DFT results

| formula | space group | system | theory | WF [eV] |
|---|---|---|---|---|
| (1 0 1) LaFe₂P₂ surface | I4/mmm, No. 139 | top layer P, then Fe | r²SCAN | 4.3 |
| (1 1 3) LaSnF surface | P4/nmm, No. 129 | - | r²SCAN | 2.7 |